First-principles data

Task: estimate the anisotropic Eliashberg theory in PBEsol result for H$_2$NaPd$_3$ in Cmmm.
Answer: anisotropic Eliashberg T$_c$ 0.3 K

Task: estimate the anisotropic Eliashberg theory in PBEsol result for SrMg in Pm-3m.
Answer: anisotropic Eliashberg T$_c$ 0.0 K

Q: What does anisotropic Eliashberg theory in PBEsol give for Mo$_3$Ti$_4$Zn in P4mm?
A: The anisotropic Eliashberg T$_c$ is 8.5 K.

Task: estimate the anisotropic Eliashberg theory in PBEsol result for BaZn$_2$ in P6/mmm.
Answer: anisotropic Eliashberg T$_c$ 1.3 K